Simulation summary

Pt5ZnAs in P4/mmm | r2SCAN meta-GGA | rms displacement along one axis at 298 K (Pt): 0.083 Å | rms displacement along one axis at 298 K (Zn): 0.094 Å | rms displacement along one axis at 298 K (As): 0.080 Å